Computed values

DFT-r2SCAN run on Au2PdSn in I-4m2, No. 119 finished: mean Au Bader volume = 19.1 Å^3, mean Pd Bader volume = 16.6 Å^3, mean Sn Bader volume = 16.5 Å^3
HSE06 + spin-orbit coupling run on Pt5PbSi in P4/mmm, No. 123 finished: intrinsic electrical conductivity divided by the relaxation time at 300 K = 140 ×10¹⁸ per Ω m s, intrinsic electrical conductivity divided by the relaxation time at 600 K = 140 ×10¹⁸ per Ω m s, intrinsic electrical conductivity divided by the relaxation time at 900 K = 150 ×10¹⁸ per Ω m s
DFT-r2SCAN run on TlBi(SeO4)2 in R-3 finished: electron density-of-states effective mass = 1.1 m0, effective DOS Nc (T = 300 K) = 2.8e+19 cm^-3, energy of the next conduction band above the lowest one = 1.02 eV, hole effective mass mp* = 1.5 m0, mdh* = 1.7 m0, VB effective density of states at 300 K = 5.4e+19 cm^-3
r2SCAN+rVV10 run on hexagonal AuSn(0001) on tetragonal ZrO2(100), fit 4 finished: shortest interatomic distance across the interface = 2.16 Å, interface dipole = 1.09 eV